Calculated properties

formula	symmetry	method	calculated minimum direct band gap [eV]	reciprocal of the direction-averaged inverse hole effective mass [m₀]
KRbTeSe	P3m1	N12-SX	1.918	1.256